Calculated properties

compound, space group, theory, DOS at E_F with SOC [per eV per atom]
GaHf₆N₃, "P2₁/m, #11", r2SCAN, 0.43
Ag₂AuAsSe₄, "I4̄, #82", r2SCAN+rVV10, 0.006